## tetragonal TiRh2Ge2 (#139)
r2SCAN results
volume of the unit cell: 158.8 Å³
number of atoms in the cell: 10
volume per atom: 15.88 Å³

## rhombohedral Ba2SrTiMoO8 (#160)
PET-MAD-S 1.6 (machine-learned potential) results
volume of the unit cell (hexagonal axes): 641.3 Å³
number of formula units Z: 3
volume per atom: 16.44 Å³

## tetragonal In5CN4 (#87)
CHGNet 0.3.0 (machine-learned potential) results
unit cell volume: 273.5 Å³
number of formula units Z: 2
volume per atom: 13.68 Å³

## Ta6Te3S (Amm2)
r2SCAN+D3(BJ) results
unit cell volume: 428.4 Å³
number of formula units Z: 2